First-principles data

Y4Ir2In5 in P2/m, #10 / r²SCAN / distance to the convex hull: 60 meV/atom / cohesive energy per atom: 4.58 eV per atom / DOS at the Fermi level: 0.60 per eV per atom / γ_band: 15.6 mJ/(mol K²) / ρ: 8.16 g/cm³ / formation energy with SOC: -0.689 eV per atom
V6RuIr in Amm2, #38 / r²SCAN / distance to the convex hull: 40 meV/atom / cohesive energy per atom: 5.59 eV per atom / DOS at the Fermi level: 0.57 per eV per atom / γ_band: 10.80 mJ/(mol K²) / ρ: 9.40 g/cm³ / formation energy with SOC: -0.416 eV per atom